Simulation summary

SCAN+rVV10 run on La2TiN2S2 (space group No. 139) finished: volume of the conventional unit cell = 244.0 Å³, number of formula units Z = 2
DFT (PBE) run on Tb2Mg3Ni2 (space group No. 65) finished: volume of the conventional unit cell = 305.6 Å³, number of atoms in the cell = 14
r2SCAN meta-GGA run on KHg3F7 (space group C2/m) finished: volume of the conventional unit cell = 354.4 Å³, number of formula units Z = 2
HSE06 hybrid DFT run on Nb2CoIrSi2 (space group No. 115) finished: volume of the conventional unit cell = 188.8 Å³, number of formula units Z = 2
DFT (PBE) run on TaNb2VO8 (space group No. 2) finished: volume of the conventional unit cell (Z = 1) = 140.5 Å³
r²SCAN+rVV10 run on HfSbPS6 (space group No. 2) finished: volume of the conventional unit cell = 464.4 Å³, number of formula units Z = 2
DFT (PBEsol) run on Cu7Fe (space group No. 225) (remark: not the ground state) finished: volume of the conventional unit cell (Z = 4) = 365.1 Å³, volume per atom = 11.41 Å³
DFT (PBE) run on SrTiPt2Ga2 (space group No. 44) finished: volume of the conventional unit cell (Z = 2) = 240.8 Å³
optB88-vdW run on BSb (space group No. 186) finished: volume of the conventional unit cell (Z = 2) = 74.79 Å³, volume per atom = 18.70 Å³
r2SCAN meta-GGA run on Nb2Pt5Al (space group No. 47) finished: volume of the conventional unit cell (8 atoms) = 125.3 Å³, volume per atom = 15.66 Å³
DFT-LDA run on TlNa4Cl5 (space group No. 71) finished: volume of the conventional unit cell (20 atoms) = 452.9 Å³
rev-vdW-DF2 run on AgCN (space group R3m) finished: volume of the conventional unit cell (hexagonal axes, 9 atoms) = 164.2 Å³
r2SCAN meta-GGA run on WMoC (space group No. 31) finished: volume of the conventional unit cell (Z = 2) = 74.46 Å³, volume per atom = 12.41 Å³
r²SCAN+rVV10 run on rock-salt GaN (space group Fm-3m) finished: volume of the conventional unit cell = 74.88 Å³, number of formula units Z = 4
r2SCAN meta-GGA run on CaNi5GaSi2 (space group No. 63) finished: volume of the conventional unit cell = 504.0 Å³, number of formula units Z = 4
r2SCAN meta-GGA run on Y2Al3B3N8 (space group Pm) finished: volume of the conventional unit cell = 164.0 Å³, number of formula units Z = 1
r2SCAN meta-GGA run on Sc3NiAl5 (space group No. 189) finished: volume of the conventional unit cell = 158.0 Å³, number of formula units Z = 1, volume per atom = 17.56 Å³
r²SCAN+rVV10 run on CuCrP2Se6 (space group C2) finished: volume of the conventional unit cell (20 atoms) = 443.4 Å³
HSE06 hybrid DFT run on TlAs3O8 (space group No. 15) finished: volume of the conventional unit cell (48 atoms) = 700.8 Å³
DFT (PBEsol) run on ordered CuHgScTe0.5S2.5 (space group No. 1) finished: volume of the conventional unit cell = 277.3 Å³, number of atoms in the cell = 12, volume per atom = 23.10 Å³
r2SCAN meta-GGA run on CSi7 (space group No. 6) finished: volume of the conventional unit cell (Z = 1) = 138.6 Å³
DFT-LDA run on ordered CoGe0.25Si0.75 (space group No. 146) finished: volume of the conventional unit cell (hexagonal axes, 24 atoms) = 256.3 Å³
r2SCAN meta-GGA run on Pr2Ti2O5S2 (space group No. 139) finished: volume of the conventional unit cell (Z = 2) = 350.0 Å³, volume per atom = 15.91 Å³
r²SCAN+U+rVV10 run on RbHgV2Br8 (space group C2/m) finished: volume of the conventional unit cell (Z = 2) = 805.9 Å³, volume per atom = 33.58 Å³